InGa₂Sb₃ [Cc], Sn on the In site (Sn_In) / hybrid DFT (HSE06) / (+/0) CTL above the VBM: 0.64 eV / donor ionization energy (+/0): 0.00 eV